DFT results

r2SCAN meta-GGA gives cubic Cu3CrS4 in P-43m a cell volume of 155.8 Å³ and a number of atoms in the cell of 8.
DFT (PBE) gives Sn5S2Se3 in R-3m a cell volume (hexagonal axes) of 800.0 Å³, a number of formula units Z of 3 and a volume per atom of 26.67 Å³.
r2SCAN meta-GGA gives orthorhombic ThAsBr in Pnma a cell volume (Z = 4) of 360.2 Å³ and a volume per atom of 30.02 Å³.
r2SCAN meta-GGA predicts that tetragonal BeLiVO4 in I-4 has a cell volume (14 atoms) of 154.0 Å³ and a volume per atom of 11.00 Å³.
r2SCAN+rVV10 predicts that trigonal Cu15Te8 in P3m1 has a cell volume (Z = 1) of 428.3 Å³.
DFT (PBEsol) gives scheelite-type samarium arsenate a cell volume of 293.2 Å³ and a number of formula units Z of 4.
r2SCAN meta-GGA predicts that monoclinic Sc3Zn4Ga2 in C2/m has a cell volume of 309.8 Å³ and a number of formula units Z of 2.
DFT (PBEsol) predicts that tetragonal AuGaS2 in I-42d has a cell volume (16 atoms) of 332.0 Å³.